Computed values

At the r2SCAN level, Ba2AgCu (space group R3m) shows a volume of the conventional unit cell (hexagonal axes, 12 atoms) of 467.9 Å³. At the LDA level, CdZnO2 (space group R3m) shows a volume of the conventional unit cell (hexagonal axes) of 161.9 Å³ and a number of formula units Z of 3. At the PBEsol level, BaPtSn2Si (space group I4mm) shows a volume of the conventional unit cell of 237.7 Å³ and a number of atoms in the cell of 10. At the TM level, PbCdS2 (space group R-3m) shows a volume of the conventional unit cell (hexagonal axes, Z = 3) of 275.2 Å³. At the r2SCAN-L level, Sb2InSn (space group P4/mmm) shows a volume of the conventional unit cell (4 atoms) of 114.9 Å³. According to r2SCAN, NaAgSc2Te2Se2 (space group P4/mmm) has a volume of the conventional unit cell (Z = 1) of 192.1 Å³. At the r2SCAN level, Ca2AlSi (space group P21/m) shows a volume of the conventional unit cell of 208.8 Å³ and a number of formula units Z of 2. According to r2SCAN, NbIrCu4 (space group F-43m) has a volume of the conventional unit cell (24 atoms) of 303.1 Å³ and a volume per atom of 12.63 Å³. At the r2SCAN level, CeHgN2 (space group R-3m) shows a volume of the conventional unit cell (hexagonal axes) of 220.1 Å³ and a number of atoms in the cell of 12. At the BLYP level, HfZr2TiN4 (space group Cccm) shows a volume of the conventional unit cell of 380.9 Å³ and a number of atoms in the cell of 32. According to r2SCAN, AlBPN (space group R3m) has a volume of the conventional unit cell (hexagonal axes, Z = 3) of 137.9 Å³. According to revPBE, Ba2TbNbO6 (space group I4/m) has a volume of the conventional unit cell (Z = 2) of 315.6 Å³. At the r2SCAN level, Zr2SnSiO8 (space group P-1) shows a volume of the conventional unit cell of 135.0 Å³ and a number of formula units Z of 1. At the r2SCAN level, Li6NBr2Cl (space group I4/m) shows a volume of the conventional unit cell of 332.0 Å³ and a number of atoms in the cell of 20. According to SevenNet-0 (machine-learned potential), YAlO3 (space group R-3c) has a volume of the conventional unit cell (hexagonal axes, Z = 6) of 312.3 Å³ and a volume per atom of 10.41 Å³. At the r2SCAN+U level, LuFe2HfO6 (space group P21/m) shows a volume of the conventional unit cell (Z = 2) of 211.2 Å³. At the r2SCAN+rVV10 level, KScI4 (space group C2/c) shows a volume of the conventional unit cell of 1184 Å³ and a number of formula units Z of 4. According to optPBE-vdW, IrNiCu2 (space group Pmm2) has a volume of the conventional unit cell (4 atoms) of 50.61 Å³. According to PET-OMat-S (machine-learned potential), Pb2CaB2Se6 (space group C2/m) has a volume of the conventional unit cell of 621.6 Å³ and a number of atoms in the cell of 22. At the PBEsol level, W2Si3C5 (space group I-4m2) shows a volume of the conventional unit cell (Z = 2) of 227.2 Å³. According to rigid-ion Morse (force field), CaSrZr2O6 (space group P4/mmm) has a volume of the conventional unit cell of 142.1 Å³ and a number of formula units Z of 1. According to MACE-MPA-0 (machine-learned potential), HfCu2Zn (space group P4/mmm) has a volume of the conventional unit cell (Z = 1) of 60.48 Å³. According to vdW-DF2, zinc blende BeO has a volume of the conventional unit cell of 58.03 Å³, a number of atoms in the cell of 8 and a volume per atom of 7.253 Å³. According to r2SCAN+rVV10, GaAl2Sb3 (space group Cc) has a volume of the conventional unit cell (24 atoms) of 694.8 Å³ and a volume per atom of 28.95 Å³. According to PBE, InGaAsBi (space group Pmm2) has a volume of the conventional unit cell of 125.9 Å³ and a number of formula units Z of 1. At the Stillinger-Weber (force field) level, Zn3Se2Te (space group I-4m2) shows a volume of the conventional unit cell of 296.7 Å³ and a number of formula units Z of 2. At the PET-OMat-S (machine-learned potential) level, Fe3Pt4In (space group Pmmm) shows a volume of the conventional unit cell (Z = 1) of 120.4 Å³. According to PBEsol, In3AlAs2Sb2 (space group P-4m2) has a volume of the conventional unit cell (8 atoms) of 236.5 Å³. At the SOGGA11 level, Nb4Co2Ag (space group Cmmm) shows a volume of the conventional unit cell of 220.4 Å³ and a number of atoms in the cell of 14. At the MACE-MPA-0 (machine-learned potential) level, Mg6GeO8 (space group Fm-3m) shows a volume of the conventional unit cell of 611.9 Å³ and a number of atoms in the cell of 60. At the PBE level, B2 NbRu (space group Pm-3m) shows a volume of the conventional unit cell of 31.93 Å³ and a number of formula units Z of 1. According to r2SCAN+rVV10, Pb23TiSn8Te32 (space group Cm) has a volume of the conventional unit cell (128 atoms) of 4284 Å³.